* Pb$_{2}$FeN$_{2}$ in I4/mmm: r2SCAN+rVV10 (remark: another spin order may be lower) magnetic moment per formula unit 3.62 μB
* diopside (calcium magnesium disilicate): r2SCAN+U magnetic moment per formula unit 0.00 μB
* Ga$_{4}$GeSb$_{2}$Se in I$\bar{4}$2m: r2SCANh total spin moment 0.00 μB per formula unit
* Ca$_{2}$TiO$_{4}$ in Fd$\bar{3}$m: r²SCAN net moment per formula unit 0.00 μB
* Y$_{2}$ScMgC in P4/mmm: r²SCAN net magnetic moment 0.37 μB per formula unit
* SnBiVO$_{5}$ in P$\bar{1}$: r²SCAN net magnetic moment 0.00 μB/formula unit
* Y$_{4}$C$_{7}$ in P2$_{1}$/c: HSE06 magnetic moment 0.00 μB per formula unit
* CoNi$_{3}$ in P4/nmm: MS0 magnetic moment 4.01 μB per formula unit
* Bi$_{2}$Sb$_{2}$C$_{3}$H$_{6}$Te$_{5}$Cl$_{2}$ in P1: r²SCAN magnetic moment 0.00 μB per formula unit
* Sr$_{2}$FeCoO$_{6}$ in Fm$\bar{3}$m: GGA-PBEsol magnetic moment 5.75 μB/formula unit
* Mn$_{7}$Pd in Im$\bar{3}$m: LAK (remark: another spin order may be lower) magnetic moment per formula unit 28.04 μB
* NaSrAu4 in F-43m: r²SCAN net magnetic moment 0.00 μB per formula unit
* Y$_{2}$Se$_{5}$O$_{13}$ in P$\bar{1}$: r2SCAN+rVV10 total magnetic moment per formula unit 0.00 μB
* magnesium ferrite in Imma: optB86b-vdW magnetic moment 0.09 μB per formula unit
* Sc$_{3}$Hf$_{6}$Co$_{2}$Ni$_{6}$ in P$\bar{3}$1m: r²SCAN magnetic moment 0.00 μB/formula unit
* Sc2Rh in I4/mmm: GGA-PBE net magnetic moment 0.00 μB per formula unit
* BaLaCuH$_{4}$O in Ama2: r²SCAN net moment 0.00 μB/formula unit
* FeF2 in P-3m1: r2SCAN+rVV10 magnetic moment per formula unit 0.00 μB
* BaNiInO$_{4}$ in R$\bar{3}$: r2SCAN+U magnetic moment 0.00 μB per formula unit
* TlGaCr2O8 in C2/m: r²SCAN total spin moment per formula unit 0.00 μB
* stannite-type Cu2CoSiS4: r²SCAN net magnetic moment 0.00 μB/formula unit
* Ga$_{2}$OF$_{4}$ in P$\bar{1}$: r2SCAN+rVV10 magnetic moment 0.00 μB/formula unit
* Cu$_{3}$Al$_{4}$SbSe$_{6}$ in R3: r²SCAN net magnetic moment 0.00 μB per formula unit
* BaPbSn in P$\bar{3}$m1: r2SCAN+rVV10 net moment per formula unit 0.00 μB